Simulation summary

calcium zirconium trioxide (P4mm, tetragonal)
functional: r2SCAN meta-GGA
valence-band separation E_v1 − E_v2: 0.00 eV

Ba24BeHf5O36 (P-1, triclinic)
functional: r2SCAN0
density ρ: 6.64 g/cc
decomposition energy ΔE_d (compound minus competing phases): 113 meV per atom